Calculated properties

Formula, Symmetry, Theory, Result
Mn2Cu4InAl, R-3m, r2SCAN, ρ 7.61 g/cm³; energy relative to competing phases 31 meV/atom; energy of cohesion 3.64 eV atom⁻¹; electronic DOS g(E_F) 0.34 per eV per atom
K3AuS2, Ibam, r²SCAN+rVV10, ρ 3.42 g/cm³; energy relative to competing phases 67 meV/atom; energy of cohesion 3.17 eV atom⁻¹
TlAgTiF7, P21, r²SCAN+U, ρ 5.38 g/cm³; energy relative to competing phases 51 meV/atom
Li2NiN, P6/mmm, r2SCAN, ρ 3.37 g/cm³; energy of cohesion 3.54 eV atom⁻¹; electronic DOS g(E_F) 0.129 per eV per atom
I-Cu2WS4, I-42m, r²SCAN+rVV10, ρ 4.96 g/cm³; energy relative to competing phases 39 meV/atom; energy of cohesion 4.66 eV atom⁻¹
RbSnIO6, P6322, r²SCAN+rVV10, ρ 4.70 g/cm³; energy relative to competing phases 50 meV/atom; energy of cohesion 3.74 eV atom⁻¹
Zr4Bi3, I-43d, r2SCAN, ρ 9.58 g/cm³; energy relative to competing phases 46 meV/atom; energy of cohesion 4.65 eV atom⁻¹; electronic DOS g(E_F) 0.75 per eV per atom
W5IrC4, R-3m, r2SCAN, ρ 16.90 g/cm³; energy relative to competing phases 73 meV/atom; energy of cohesion 7.87 eV atom⁻¹; electronic DOS g(E_F) 0.20 per eV per atom